DFT results

We ran r2SCAN on Cu2CrGaO4 [C2/m] and found that its bulk modulus is 175 GPa.
In the lab, CsFeBP3O11 (phase not stated) shows a density of 3.434 g/cm³ (orthorhombic, calculated from X-ray cell). We ran r2SCAN+U on CsFeBP3O11 [Pnma] and found that its E above hull is 11 meV atom⁻¹ and its volumetric mass density is 3.32 g/cc.
When Mg3Zn3Se2Te4 [P3m1] is calculated with PBEsol (remark: without LO-TO splitting), the highest-frequency Γ mode without LO–TO splitting is 313 1/cm.
We ran r2SCAN with HSE06 band edges on an Al-for-Zr substitution in O12 Pb4 Ti1 Zr3 [P1] (crystallographic site 1a located at 0.14, 0.69, 0.37) (remark: further charges may be stable) and found that its (-/3+) thermodynamic transition level above the valence band edge is 0.54 eV and its (-/3+) thermodynamic transition level below the conduction band edge is 3.44 eV.
When a Re-for-Ge substitution in Ge–O glass (33.3 at.% Ge and 66.7 at.% O) (site-averaged, EF at VBM, referenced to hcp Re and elemental Ge) is calculated with r2SCAN (remark: the same calculation in HSE06 failed its lab check; a learned potential made the glass), the defect formation energy E_f in the +2 charge state is -1.29 eV, the defect formation energy E_f in the +1 charge state is 0.06 eV, the defect formation energy E_f in the 0 charge state is 2.69 eV and the defect formation energy E_f in the -1 charge state is 6.12 eV.
We ran r2SCAN on Be2 Mg1 S8 Zn5 [Amm2] and found that its direction-averaged hole mass mh (harmonic mean) is 0.472 mₑ and its mixing enthalpy with respect to I-42m BeZn3S4 and I-42m BeMg3S4 is 1.875 meV atom⁻¹.
When Ge1 Hf2 Pt1 S8 [C2/m] is calculated with HSE06, the E_form is -0.98 eV per atom.
We ran r2SCAN on N3 Sr1 W1 [P1] (absolute temperature 600 K) and found that its phononic part of the thermal conductivity is 3.4 W/(m·K), its lattice thermal conductivity κl in the absence of isotopic disorder is 3.4 W/(m·K), its lattice contribution to the thermal conductivity with 100 nm grains is 2.7 W/(m·K), its phonon thermal diffusivity Dph is 1.3 mm²/s, its ρc_v is 2.62 MJ/(m³ K) and its specific-heat-weighted anharmonic phonon linewidth in percent of frequency is 3.1.